First-principles data

LaIrSi3 [I4mm] / OFR2 / enthalpy of formation -0.88 eV per atom
WTe3 [P21/m] / HSE06 / electronic density of states near the Fermi level (within about 0.4 eV) 0.297 states/eV per atom
Rb4OSe [Fddd] / r2SCAN+rVV10 / Rb 4p orbital occupancy per atom 6.0 / normalized first moment of the occupied Rb 4p projected density of states about the VBM -11.24 eV / O 2p orbital occupancy per atom 5.4 / normalized first moment of the occupied O 2p projected density of states about the VBM -0.16 eV / Se 4p orbital occupancy per atom 5.4 / normalized first moment of the occupied Se 4p projected density of states about the VBM -0.97 eV
Cu2O3 [Fdd2], (110) surface, 14.9 Å film / HSE06 / computed smallest valence-to-conduction band gap at the same k-point 0.853 eV
Eu(OH)At [Pnma] / r²SCAN / magnitude of C_Q(O) 7.81 MHz / highest ν_NQR(O) 2.34 MHz / electric field gradient V_zz at H 4.40 ×10²¹ V/m² / asymmetry parameter η of the H EFG tensor 0.01 / magnitude of C_Q(H) 0.304 MHz / highest ν_NQR(H) 0.229 MHz
Ca2AgNi2V3O12 [I41/acd] / r2SCAN+U / n-type DOS effective mass 12 mₑ / effective conduction band density of states (300 K) 1.1e+21 cm⁻³ / separation between the lowest conduction band and the next one of the same spin 0.00 eV / hole effective mass 21 mₑ / hole density-of-states effective mass 12 mₑ / effective DOS N_v (T = 300 K) 1.1e+21 cm⁻³
MoAl5 [R-3c], substitutional Si on the Al site (SiAl) (next to 9 Al and 3 Mo), 1 out of 40 / r2SCAN+SOC / electronic density of states near the Fermi level (within about 0.4 eV) 0.268 states/eV per atom
Sr2PtGe [P21/m] / r²SCAN / Sr 4d projected DOS at the Fermi level (states/eV per Sr atom) 0.16 / Pt 5d projected DOS at the Fermi level (states/eV per Pt atom) 0.14 / Ge 4s projected DOS at the Fermi level (states/eV per Ge atom) 0.008 / Ge 4p projected DOS at the Fermi level (states/eV per Ge atom) 0.37